When bilayer Pb2As2Te5 is calculated with r2SCAN+rVV10, the normal stiffness is 27.0 GPa/nm, the shear stiffness is 17.5 GPa/nm and the gap between the layers' outermost nuclei is 2.826 Å. When a stack of two YSe$_{3}$ monolayers is calculated with r2SCAN+rVV10, the normal stiffness is 62.4 GPa/nm, the shear stiffness is 14.5 GPa/nm and the gap between the layers' outermost nuclei is 3.53 Å. We ran r2SCAN+rVV10 on a stack of two CrPSe$_{3}$ monolayers and found that its normal stiffness is 61.9 GPa/nm, its shear stiffness is 6.1 GPa/nm and its gap between the layers' outermost nuclei is 3.165 Å.